DFT results

r2SCAN+D3(BJ)-ATM gives ZrO2 in Pca21 a unit-cell volume of 135.9 Å³ and a number of formula units Z of 4. DFT-r2SCAN predicts that Zn2MgSe2S in P3m1 has a cell volume V (Z = 1) of 136.6 Å³ and a volume per atom of 22.76 Å³. AM05 predicts that GeTe in P4/m has a cell volume (16 atoms) of 514.4 Å³. DFT-r2SCAN predicts that GaInO2 in P2_1/m has a unit cell volume of 1136 Å³ and a number of formula units Z of 20. DFT-r2SCAN gives Mn2Na3P3 in R-3m a cell volume (hexagonal axes, 24 atoms) of 555.8 Å³ and a volume per atom of 23.16 Å³. DFT-r2SCAN predicts that Hg12Sb in Im-3 has a unit cell volume (26 atoms) of 678.1 Å³. SevenNet-l3i5+D3(BJ) (machine-learned potential) gives SnSiO4 in P2 a volume of the unit cell of 265.5 Å³ and a number of formula units Z of 3. DFT-PBEsol predicts that AlScIn4As5N in P3m1 has a volume of the conventional unit cell of 298.6 Å³, a number of formula units Z of 1 and a volume per atom of 24.88 Å³.